DFT results

Compound  Symmetry  Functional  Real permittivity ε′ at 633 nm  Imaginary part of the dielectric constant at a wavelength of 633 nm
Sr2InBi4  P-4m2  r2SCAN+rVV10  5.5  5.8